First-principles data

compound	symmetry	case	method	remark	result
ordered Mg₀.₂₅Cd₀.₅Hg₀.₂₅S₀.₅Se₀.₅	Pm	-	r2SCAN+D4	doubtful	hole conductivity effective mass (directional harmonic mean) 0.332 m₀
Na2InVBr6	P1	-	r2SCAN+U+rVV10	-	E_above_hull 125 meV atom⁻¹; volumetric mass density 3.90 g/cm3
Tl₂Hg₃Te₄	C2/c	-	PBE+D3	-	a-axis lattice constant 12.616 Å; unit cell dimension b 7.493 Å; c-axis lattice parameter 13.655 Å; β 117.83 degrees
Sr₄AuO₆	R-3c	-	r²SCAN	-	cohesion energy 4.74 eV/atom; volumetric mass density 6.37 g/cm3; formation enthalpy with spin-orbit coupling -2.236 eV/atom
RbBePO₄	Pna2₁	-	r²SCAN	-	net spin moment 0.0 μB/atom
Pd₂MoO₄	C2/c	spin-orbit: if heavy	r²SCAN	-	lowest principal value of ρe-ph at room temperature from r2SCAN with any correction for spin-orbit interaction 8.75 μΩ-cm; ratio of worst-direction to best-direction resistivity in r2SCAN, after any SOC correction 41.87; phonon-limited resistivity at 77 K from the Ziman formula (r2SCAN, including any spin-orbit correction) 2.13 μΩ-cm; temperature coefficient of the phonon-limited resistivity at room temperature (r2SCAN, with any spin-orbit correction) 0.395 % per K; τ_Drude(300 K) 34.8 fs; r2SCAN plasma frequency 3.18 eV
LaCuSnS3	P21/m	-	r2SCAN with spin–orbit coupling	-	energy separation of the spin-split valence bands 0.00 meV; coefficient α of the SOC-induced valence-band spin splitting 0.00 eV Å; CB spin splitting 0.00 meV; conduction-band spin-splitting coefficient α 0.00 eV Å
Y₄Ni₃Pt	P4/mmm	-	HSE	-	theoretical electronic band gap 0.0 eV
HfZrBiP	P-6m2	-	r²SCAN	-	average imaginary part of the interband relative permittivity (800–2500 nm) 35
Ba3SiO5	I4/mcm	electrons	r2SCAN with spin–orbit coupling	-	absolute Seebeck coefficient S(T = 900 K) at doping level N = 1e+18 cm⁻³ -762 uV/K; absolute Seebeck coefficient S(T = 900 K) at doping level N = 1e+19 cm⁻³ -564 uV/K; absolute Seebeck coefficient S(T = 900 K) at doping level N = 1e+20 cm⁻³ -365 uV/K; absolute Seebeck coefficient S(T = 900 K) at doping level N = 1e+21 cm⁻³ -164 uV/K
K₃TlY₂O₆	C2/m	-	r²SCAN	-	E_form -2.4 eV/atom
CsVSe2	P-1	-	r²SCAN	-	maximum atomic magnetic moment μ_max 1.52 μB; saturation magnetization 0.00 T; magnetic energy difference ΔE = E_other − EFM (lowest-energy other order) -29 meV per magnetic atom